Simulation summary

## orthorhombic PdSn3 (space group Cmcm)
DFT-r2SCAN results
free-carrier plasma energy without interband screening: 6.57 eV
minimum Drude plasma frequency over polarization directions: 6.29 eV
lowest plasmon frequency: 13.73 eV
LSPR quality factor −ε′/ε″ (λ = 633 nm): 0.78
percentage of solar radiation absorbed by an opaque slab: 24 %
fraction of daylight transmitted by a 10-nm-thick film: 16 %

## monoclinic Na2LiCuF6 (space group P21/c)
DFT-r2SCAN results
CBM effective mass: 32.00 m₀